Q: What does DFT (r2SCAN) give for Hg₂Eu (P6/mmm)?
A: The total magnetic moment per atom is 0.00 μB per atom.

Q: What does DFT (r2SCAN) give for Nb₁₈Li₁₇CsO₃₆ (P3̄m1)?
A: The total magnetic moment per atom is 0.00 μB per atom.

Q: What does r2SCAN+rVV10 give for AmO₂(H₂AsO₄)₂·H₂O (C2/c)?
A: The total magnetic moment per atom is 0.15 μB per atom.

Task: estimate the DFT (PBEsol) result for Al₂Ni (Fm3̄m) (lattice fixed to that of NiSi₂).
Answer: total magnetic moment per atom 0.00 μB per atom